VN(100) [Fm-3m]/YPtSb(100) [F-43m] junction by r²SCAN+rVV10 => shortest distance across 2.03 Å, interface dipole -0.308 eV
LaIrPN in P4/nmm, No. 129 by r²SCAN => reflectance (450 nm) 29 %, reflectance (550 nm) 36 %, reflectance (633 nm) 40 %, reflectance (650 nm) 41 %
alpha-Co2Si by r²SCAN0 => net magnetic moment 0.06 μB per atom
calcium tungsten nitride (Ca2W2N5) in C2/m, No. 12 by r²SCAN => elastic constant (C11) 196 GPa, elastic constant (C12) 142 GPa, elastic constant (C13) 71.1 GPa, elastic constant (C22) 237 GPa, elastic constant (C23) 104 GPa, elastic constant (C33) 180 GPa
K2SrCd2S4 in C2/m by r²SCAN+rVV10 => calculated band gap 2.01 eV
Cu2GeS3 in Fdd2, No. 43, (010) facet, 5.6 Å film by PET-OMAD-S (machine-learned potential) => surface energy 0.42 J/m²
rubidium scandium chloride (RbSc2Cl7) in Cmmm, No. 65, +3% biaxial strain in the (001) plane, other dimensions held by HSE06 => calculated band gap 3.86 eV
Na3Fe2PdO6 in C2/m by r²SCAN+U => energy above hull 36 meV/atom, density 4.87 g/cm³